Calculated properties

Calculations on Al2Te5 in C2/m (at 300 K) with r2SCAN+rVV10 yield a grain-interior phonon thermal conductivity parallel to a at 100 nm grain size of 0.46 W/(m·K), a b-axis lattice thermal conductivity of a single 100 nm grain of 5.2 W/(m·K) and a κ_L along c in a single 100 nm grain of 0.80 W/(m·K). With r2SCAN, we obtain for orthorhombic BeGeAsP in I2_12_12_1, No. 24 (evaluated at temperature T = 300 K) a grain-interior phonon thermal conductivity parallel to a at 100 nm grain size of 13 W/(m·K), a b-axis lattice thermal conductivity of a single 100 nm grain of 13 W/(m·K) and a κ_L along c in a single 100 nm grain of 11 W/(m·K). With r2SCAN+U, we obtain for rhombohedral CrMoF6 (chromium molybdenum fluoride) in R-3, No. 148 (evaluated at temperature T = 600 K) a grain-interior phonon thermal conductivity parallel to a at 100 nm grain size of 3.8 W/(m·K), a b-axis lattice thermal conductivity of a single 100 nm grain of 3.8 W/(m·K) and a κ_L along c in a single 100 nm grain of 5.4 W/(m·K). With r2SCAN, we obtain for orthorhombic SrO3 (strontium oxide) in Aea2, No. 41 (evaluated at temperature T = 300 K) a κ_L along c in a single 100 nm grain of 1.8 W/(m·K). Calculations on Sr2(CN2)F2 in P-3m1 (at 600 K) with r2SCAN yield a grain-interior phonon thermal conductivity parallel to a at 100 nm grain size of 2.0 W/(m·K), a b-axis lattice thermal conductivity of a single 100 nm grain of 2.0 W/(m·K) and a κ_L along c in a single 100 nm grain of 1.5 W/(m·K). With r2SCAN, we obtain for monoclinic YBiO3 (yttrium bismuth oxide) in C2/c, No. 15 (evaluated at temperature T = 600 K) a grain-interior phonon thermal conductivity parallel to a at 100 nm grain size of 1.3 W/(m·K), a b-axis lattice thermal conductivity of a single 100 nm grain of 1.1 W/(m·K) and a κ_L along c in a single 100 nm grain of 1.2 W/(m·K). With r2SCAN+rVV10, we obtain for tetragonal FeVSe2 (iron vanadium selenide) in P-4m2, No. 115 (evaluated at temperature T = 600 K) (remark: metallic, and in good metals electrons carry most of the heat; the lattice part leaves out scattering by electrons, so may be too high) a grain-interior phonon thermal conductivity parallel to a at 100 nm grain size of 4.7 W/(m·K), a b-axis lattice thermal conductivity of a single 100 nm grain of 4.7 W/(m·K) and a κ_L along c in a single 100 nm grain of 0.56 W/(m·K). Calculations on monoclinic Zn2P2S7 in C2, No. 5 (evaluated at temperature T = 600 K) with r2SCAN yield a grain-interior phonon thermal conductivity parallel to a at 100 nm grain size of 1.8 W/(m·K), a b-axis lattice thermal conductivity of a single 100 nm grain of 1.2 W/(m·K) and a κ_L along c in a single 100 nm grain of 1.5 W/(m·K).